DFT results

Crystal, Space group, System, Method, Remark, Result
B2FeRh3Ru2Sc2, "Pbam, #55", -, DFT-r2SCAN, -, "maximum spin moment within an atomic sphere 3.32 Bohr magnetons; avg. spin splitting (VBM − 1 eV to VBM) 0.024 eV; splitting between spin-up and spin-down bands averaged over the bottom 1 eV of empty states 0.029 eV; maximum current spin polarization 6 %; altermagnetic stabilisation energy, min E_other − min EAM -1.3 meV per magnetic atom"
Al3Rh, "Cmcm, #63", -, DFT (LDA), doubtful: it includes the strain energy of another functional's geometry, E_form -0.66 eV per atom
β-NaFeO2-type magnesium silicon nitride, -, N on the Si site, DFT-HSE06, -, (+1/0) charge transition level above the VBM 1.86 eV; (+1/0) charge transition level below the CBM 3.67 eV; (0/-1) charge transition level above the VBM 2.83 eV; (0/-1) charge transition level below the CBM 2.70 eV
LaPd2Si2, "P4/nmm, #129", -, DFT-r2SCAN, -, R at λ = 450 nm 44 %; R at λ = 550 nm 45 %; R at λ = 633 nm 51 %; R at λ = 650 nm 52 %